formula; space group; case; theory; remark; net moment [μB per atom]; experiment
Ni14ZnAl; Amm2; -; r2SCAN; -; 0.52; -
cesium sodium palladium phosphide CsNaPdP₂; Cmcm, #63; -; r²SCAN+rVV10; -; 0.00; -
lithium cobalt ruthenium oxide LiCoRuO₄; Imma, #74; -; r2SCAN; -; 0.14; -
ruthenium iron aluminum carbide RuFe₂AlC; P4/mmm, #123; -; r2SCAN; -; 0.79; -
Tl2AgNp3O12; R-3m; -; r2SCAN; -; 0.00; -
zinc iron indium oxide Zn₃FeInO₆; R3m, #160; -; r²SCAN+U; -; 0.00; -
Zr-Ti-V compound ZrTiV₄; I-4m2, #119; -; r2SCAN; -; 0.00; -
titanium molybdenum carbide Ti₂MoC₃; Immm, #71; -; r2SCAN; -; 0.00; -
hexagonal Gd₂O₃; P-3m1, #164; -; DSH; -; 2.80; -
sodium manganese nitride Na₂MnN₂; Ibam, #72; -; r2SCAN; -; 0.00; -
rubidium sodium nickel fluoride Rb₄NaNi₃F₁₂; Im-3m, #229; -; r²SCAN+U; -; 0.00; -
EuGeRuO₆; P312, #149; -; r2SCAN; -; 0.00; -
Ru-Co-Cu-Al compound RuCoCuAl; P4mm, #99; -; LDA (VWN); -; 0.31; -
Heusler NbCo2Al; Fm-3m; -; TM; -; 0.50; saturation moment per atom 0.338 μB (at 4.2 or 5 K)
Ti-Fe-Pt compound TiFePt₆; P4/mmm, #123; -; r2SCAN; -; 0.00; -
Na2ScCrSe4; P2/m; spins up-up-down; HSE06; -; 0.12; -
Ni5CuIn2; Pbam; -; r2SCAN; -; 0.09; -
K₃SbTe₃Se; R3m, #160; -; r²SCAN+rVV10; -; 0.00; -
Cs₂GeF₆; Fm-3m, #225; -; r²SCAN+rVV10; -; 0.00; -
Cr-Bi compound Cr₂Bi₃; Pm, #6; -; r²SCAN+rVV10; -; 0.00; -
orthorhombic CaVO3; Pnma; at 4 GPa; PBEsol; -; 0.05; -
Cr-Ir compound CrIr₃; R-3m, #166; -; PBEsol+SOC; -; 0.28; -
Na₂MnGe₂Se₆; I4/mcm, #140; -; PBE; in its own antiferromagnetic order; 0.00; -
BaFe2Nb2(PO4)6; R3; -; r²SCAN+U; -; 0.00; -
Yb-Pd-Al compound YbPd₂Al₃; P6/mmm, #191; -; r2SCAN; -; 0.00; -
rubidium silver holmium fluoride Rb₂AgHoF₆; I4/m, #87; -; HSE06; -; 0.40; -
BaCa2VF8; P2/m; -; r²SCAN+U; -; 0.25; -
barium samarium oxide BaSm₂O₃; P-3m1, #164; fixed BaLa₂O₃ cell; LDA; -; 1.91; -
mercury telluride HgTe₅; P3₂21, #154; -; r2SCAN; -; 0.00; -
Ag₃RuI₂F₆; C2/m, #12; -; r2SCAN; -; 0.00; -
Hf-Ti-Pd compound Hf₄TiPd; P4/mmm, #123; -; r2SCAN; -; 0.00; -
cerium copper sulfide Ce₃CuS₆; Cmc2₁, #36; -; r2SCAN; -; 0.00; -